Simulation summary

- Ti2TaMoSi4 (space group Pmm2, orthorhombic): GGA-PBEsol unit cell volume 118.5 Å³, number of formula units Z 1, volume per atom 14.81 Å³
- BaSrPt (space group I4mm, tetragonal): LDA unit cell volume (Z = 2) 197.8 Å³